First-principles data

## Fe4 Ta1 Zn1 (F-43m)
DFT (LDA) results
DOS near E_F (about ±0.2 eV): 0.938 states/eV per atom
spin polarisation of the electronic states near the Fermi level: -22.49 %
maximum local spin moment: 1.248 Bohr magnetons

## Mn1 O6 Sr2 W1 (P21/c), +0.8% (100) biaxial strain
r2SCAN+rVV10 results
remark: not the ground state
magnetic moment per atom: 0.5 Bohr magnetons per atom

## Cr1 H2 Li2 O10 P2 V1 (P-1)
r2SCAN+U results
T_CW: 38 K

## alpha-LaB3O6, O self-interstitial (O(i)), under the most favorable growth conditions for the defect
r2SCAN with HSE06 band edges results
remark: further charges may be stable
formation energy in the 0 charge state with the Fermi level at the valence band maximum: 2.60 eV
formation energy in the -1 charge state with the Fermi level at the valence band maximum: 4.64 eV
formation energy in the -2 charge state with the Fermi level at the valence band maximum: 6.94 eV